CsTcH2F8 (space group P-1)
functional: DFT (r2SCAN)
electrons per atom (filled shells, F 2p): 5.5
band centre from the valence band top (filled shells, F 2p): -3.89 eV

Ba₂Sr₃Mg₄ (space group #164)
functional: DFT (r2SCAN)
electrons per atom (filled shells, Ba 5p): 6.0
band centre from the Fermi level (filled shells, Ba 5p): -14.23 eV

Co₈In (space group #139)
functional: DFT (r2SCAN)
electrons per atom (filled shells, Co 3d): 7.8
band centre from the Fermi level (filled shells, Co 3d): -2.77 eV
electrons per atom (filled shells, In 5s): 1.3
band centre from the Fermi level (filled shells, In 5s): -7.12 eV
electrons per atom (filled shells, In 5p): 2.8
band centre from the Fermi level (filled shells, In 5p): -4.16 eV

Ba5SrSb4 (space group C2/m)
functional: r2SCAN+rVV10
electrons per atom (filled shells, Ba 5p): 6.0
band centre from the Fermi level (filled shells, Ba 5p): -14.28 eV
electrons per atom (filled shells, Sb 5s): 1.8
band centre from the Fermi level (filled shells, Sb 5s): -8.53 eV
electrons per atom (filled shells, Sb 5p): 4.9
band centre from the Fermi level (filled shells, Sb 5p): -1.76 eV

Na5BiO5 (space group C2/m)
functional: DFT (r2SCAN)
electrons per atom (filled shells, Bi 6s): 1.0
band centre from the valence band top (filled shells, Bi 6s): -8.04 eV
electrons per atom (filled shells, Bi 6p): 1.2
band centre from the valence band top (filled shells, Bi 6p): -3.08 eV
electrons per atom (filled shells, O 2p): 5.2
band centre from the valence band top (filled shells, O 2p): -1.07 eV

ZnIn₅Ga₄ (space group #12)
functional: DFT (r2SCAN)
electrons per atom (filled shells, Ga 4s): 1.3
band centre from the Fermi level (filled shells, Ga 4s): -5.55 eV
electrons per atom (filled shells, Ga 4p): 2.0
band centre from the Fermi level (filled shells, Ga 4p): -3.95 eV

HfZr₃CN₃ (space group #221)
functional: DFT (r2SCAN)
electrons per atom (filled shells, Hf 5d): 2.3
band centre from the Fermi level (filled shells, Hf 5d): -4.47 eV
electrons per atom (filled shells, Zr 4d): 2.5
band centre from the Fermi level (filled shells, Zr 4d): -4.27 eV
electrons per atom (filled shells, C 2p): 3.3
band centre from the Fermi level (filled shells, C 2p): -3.74 eV

Th2U2N7 (space group Fd-3m)
functional: DFT (r2SCAN)
electrons per atom (filled shells, U 5f): 2.7
band centre from the Fermi level (filled shells, U 5f): -1.49 eV
electrons per atom (filled shells, N 2p): 3.7
band centre from the Fermi level (filled shells, N 2p): -2.05 eV

BaNiPdSn2 (space group I-4m2)
functional: DFT (r2SCAN)
electrons per atom (filled shells, Ba 5p): 6.0
band centre from the Fermi level (filled shells, Ba 5p): -13.61 eV
electrons per atom (filled shells, Ni 3d): 9.0
band centre from the Fermi level (filled shells, Ni 3d): -1.50 eV
electrons per atom (filled shells, Pd 4d): 9.4
band centre from the Fermi level (filled shells, Pd 4d): -3.32 eV

Rh₂SiAs (space group #26)
functional: DFT (r2SCAN)
electrons per atom (filled shells, Rh 4d): 8.3
band centre from the Fermi level (filled shells, Rh 4d): -3.33 eV
electrons per atom (filled shells, Si 3p): 2.6
band centre from the Fermi level (filled shells, Si 3p): -4.21 eV
electrons per atom (filled shells, As 4s): 1.6
band centre from the Fermi level (filled shells, As 4s): -12.33 eV

(NH4)2ReI6 (space group P4/mnc)
functional: r2SCAN+rVV10
electrons per atom (filled shells, N 2p): 4.2
band centre from the valence band top (filled shells, N 2p): -9.34 eV
electrons per atom (filled shells, H 1s): 0.5
band centre from the valence band top (filled shells, H 1s): -9.33 eV
electrons per atom (filled shells, Re 5d): 5.6
band centre from the valence band top (filled shells, Re 5d): -2.69 eV

LaCuMg₂Se₄ (space group #63)
functional: DFT (r2SCAN)
electrons per atom (filled shells, La 5d): 1.8
electrons per atom (filled shells, La 4f): 0.2
band centre from the valence band top (filled shells, La 4f): -1.70 eV
electrons per atom (filled shells, Cu 3d): 9.8
band centre from the valence band top (filled shells, Cu 3d): -1.98 eV
electrons per atom (filled shells, Se 4p): 5.1

FeCo₃ (space group #10)
functional: DFT (r2SCAN)
electrons per atom (filled shells, Fe 3d): 6.7
band centre from the Fermi level (filled shells, Fe 3d): -3.27 eV
electrons per atom (filled shells, Co 3d): 7.7
band centre from the Fermi level (filled shells, Co 3d): -3.21 eV

C₁₄H₈ClCuN₄ (space group #13)
functional: r2SCAN+rVV10
electrons per atom (filled shells, Cu 3d): 9.7
band centre from the valence band top (filled shells, Cu 3d): -1.21 eV
electrons per atom (filled shells, C 2p): 2.4
band centre from the valence band top (filled shells, C 2p): -6.75 eV
electrons per atom (filled shells, N 2p): 3.3
band centre from the valence band top (filled shells, N 2p): -5.81 eV

ZrRu2 (space group Fd-3m)
functional: DFT (r2SCAN)
electrons per atom (filled shells, Zr 4d): 2.9
band centre from the Fermi level (filled shells, Zr 4d): -2.50 eV
electrons per atom (filled shells, Ru 4d): 7.2
band centre from the Fermi level (filled shells, Ru 4d): -2.96 eV

Cu₂ZrTeSeS (space group #12)
functional: DFT (r2SCAN)
electrons per atom (filled shells, Cu 3d): 9.7
band centre from the valence band top (filled shells, Cu 3d): -2.91 eV
electrons per atom (filled shells, Zr 4d): 2.8
electrons per atom (filled shells, Te 5s): 1.8
band centre from the valence band top (filled shells, Te 5s): -11.42 eV
electrons per atom (filled shells, Te 5p): 4.5

Cs2TlF5 (space group C2/m)
functional: DFT (r2SCAN)
electrons per atom (filled shells, F 2p): 5.7
band centre from the valence band top (filled shells, F 2p): -1.00 eV

Sc3Co2ZnIn3 (space group P-6)
functional: DFT (r2SCAN)
electrons per atom (filled shells, In 5s): 1.2
band centre from the Fermi level (filled shells, In 5s): -5.96 eV
electrons per atom (filled shells, In 5p): 2.6
band centre from the Fermi level (filled shells, In 5p): -2.62 eV

Sr₆Ga₂N (space group #14)
functional: DFT (r2SCAN)
electrons per atom (filled shells, Ga 4s): 1.7
band centre from the Fermi level (filled shells, Ga 4s): -5.50 eV
electrons per atom (filled shells, Ga 4p): 3.4
band centre from the Fermi level (filled shells, Ga 4p): -0.78 eV
electrons per atom (filled shells, N 2p): 4.9
band centre from the Fermi level (filled shells, N 2p): -2.08 eV

Ba₃Au₄Si₄ (space group #12)
functional: DFT (r2SCAN)
electrons per atom (filled shells, Ba 5p): 6.0
band centre from the Fermi level (filled shells, Ba 5p): -13.41 eV
electrons per atom (filled shells, Au 5d): 9.6
band centre from the Fermi level (filled shells, Au 5d): -4.97 eV
electrons per atom (filled shells, Si 3p): 3.4
band centre from the Fermi level (filled shells, Si 3p): -2.68 eV

Ni₆ZnGa₅ (space group #65)
functional: DFT (r2SCAN)
electrons per atom (filled shells, Ga 4p): 2.5
band centre from the Fermi level (filled shells, Ga 4p): -4.68 eV

Ti3InO (space group Pm-3m)
functional: DFT (r2SCAN)
electrons per atom (filled shells, Ti 3d): 2.9
band centre from the Fermi level (filled shells, Ti 3d): -1.79 eV
electrons per atom (filled shells, In 5s): 1.2
band centre from the Fermi level (filled shells, In 5s): -6.79 eV
electrons per atom (filled shells, In 5p): 2.7
band centre from the Fermi level (filled shells, In 5p): -2.74 eV

AgZn(SeO4)2 (space group C2/m)
functional: DFT (r2SCAN)
electrons per atom (filled shells, O 2p): 4.9
band centre from the valence band top (filled shells, O 2p): -3.10 eV

InCr₅S₈ (space group #1)
functional: DFT (r2SCAN)
electrons per atom (filled shells, In 5s): 1.7
band centre from the valence band top (filled shells, In 5s): -2.97 eV
electrons per atom (filled shells, In 5p): 1.1
electrons per atom (filled shells, Cr 3d): 4.7
band centre from the valence band top (filled shells, Cr 3d): -2.14 eV
electrons per atom (filled shells, S 3p): 4.6